Calculated properties

We ran r2SCAN meta-GGA on CaMn6As4 (P-6m2) and found that its cell volume V is 190.1 Å³, its number of atoms in the cell is 11 and its volume per atom is 17.28 Å³.
We ran DFT (PBEsol) on Al2Se2S (P1, triclinic) (remark: doubtful: it relaxed to a cell whose proportions differ from the given one's by over 8%) and found that its cell volume V (10 atoms) is 235.1 Å³.
We ran mBEEF on MgAgGaSe3 (Cm, monoclinic) and found that its cell volume V is 308.1 Å³ and its number of formula units Z is 2.
We ran r²SCAN+rVV10 on Au6Sn7Si3P12 (Cmm2) and found that its cell volume V is 2340 Å³ and its number of atoms in the cell is 112.
We ran SevenNet-0+D3(BJ) (machine-learned potential) on rhombohedral Sb2Se3 (R-3m, rhombohedral) and found that its cell volume V (hexagonal axes, Z = 3) is 395.0 Å³ and its volume per atom is 26.33 Å³.
When HP1-SiS2 is calculated with rev-vdW-DF2, the cell volume V (Z = 4) is 271.6 Å³.
We ran AM05 on BiSbSe3 (P2_1/m, monoclinic) and found that its cell volume V (10 atoms) is 304.7 Å³.
When Ca4PBiCl2 (P2/m) is calculated with DFT-LDA, the cell volume V (8 atoms) is 208.7 Å³.
We ran DFT (PBEsol) on Sr2GeS4 (P2_1/m, monoclinic) and found that its cell volume V is 340.7 Å³ and its number of formula units Z is 2.
When Li2Ca3S4 (R-3m, rhombohedral) is calculated with r2SCAN meta-GGA, the cell volume V (hexagonal axes, 27 atoms) is 554.3 Å³.
We ran r2SCAN meta-GGA on Ca3Pb (Pm-3m, cubic) and found that its cell volume V (4 atoms) is 128.1 Å³.
When Al8C3Si3 (Cm, monoclinic) is calculated with DFT (PBE), the cell volume V (Z = 2) is 446.1 Å³ and the volume per atom is 15.93 Å³.
We ran r²SCAN+rVV10 on CsRb2NpBr8 (P2/m) and found that its cell volume V (12 atoms) is 507.7 Å³.
We ran PET-MAD-S 1.6 (machine-learned potential) on Ti2VPd (P42/mmc) and found that its cell volume V is 121.4 Å³, its number of formula units Z is 2 and its volume per atom is 15.17 Å³.
We ran OFR2 on Y2ZrScP2 (Immm, orthorhombic) and found that its cell volume V is 245.3 Å³, its number of formula units Z is 2 and its volume per atom is 20.44 Å³.
When CdPb4Se3Te2 (Cm) is calculated with AM05, the cell volume V (20 atoms) is 590.8 Å³.
When Ba2HgAl2O6 (R-3m) is calculated with DFT (PBEsol), the cell volume V (hexagonal axes, Z = 3) is 545.6 Å³ and the volume per atom is 16.53 Å³.
We ran DFT (PBEsol) on rock-salt InSe (Fm-3m) and found that its cell volume V is 196.0 Å³ and its number of formula units Z is 4.
We ran r²SCAN+rVV10 on LiAgPbBr4 (Imma, orthorhombic) and found that its cell volume V (28 atoms) is 816.8 Å³.
We ran r2SCAN meta-GGA on KZn2As2 (P-3m1) and found that its cell volume V is 117.2 Å³, its number of formula units Z is 1 and its volume per atom is 23.43 Å³.
We ran DFT (PBEsol) on V5Si2P2 (Cmce) and found that its cell volume V (Z = 4) is 461.5 Å³.
We ran PET-OMat-S (machine-learned potential) on Fe3CoPdIr (P3m1, trigonal) and found that its cell volume V (6 atoms) is 78.38 Å³ and its volume per atom is 13.06 Å³.
When SrCa3As2 (Immm, orthorhombic) is calculated with HSE06 hybrid DFT, the cell volume V (12 atoms) is 352.1 Å³ and the volume per atom is 29.34 Å³.
When WMoSe4 (P-6m2, hexagonal) is calculated with rev-vdW-DF2, the cell volume V is 123.5 Å³ and the number of formula units Z is 1.
We ran DFT (PBE) on TaRhGe (Pnma, orthorhombic) and found that its cell volume V (Z = 4) is 186.6 Å³.
When CsAg2YCl6 (R-3, rhombohedral) is calculated with HSE06 hybrid DFT, the cell volume V (hexagonal axes, Z = 3) is 1032 Å³.
We ran r2SCAN meta-GGA on Sr3CuAg2As3 (R32, rhombohedral) and found that its cell volume V (hexagonal axes, 27 atoms) is 658.2 Å³.
When Li5CoCl8 (Cmmm, orthorhombic) is calculated with r²SCAN+U, the cell volume V is 517.4 Å³ and the number of atoms in the cell is 28.
When PbGe4Se5 (Immm, orthorhombic) is calculated with DFT (PBEsol), the cell volume V (20 atoms) is 459.5 Å³.
When K2MnI3Cl3 (Fmm2) is calculated with DFT (PBEsol), the cell volume V is 1122 Å³, the number of atoms in the cell is 36 and the volume per atom is 31.18 Å³.
We ran PET-MAD-S 1.6 (machine-learned potential) on Li2BiPF12 (P-1, triclinic) and found that its cell volume V (Z = 1) is 194.4 Å³.
We ran EAM (force field) on Fe3Pt2 (P-3m1, trigonal) and found that its cell volume V is 68.70 Å³ and its number of formula units Z is 1.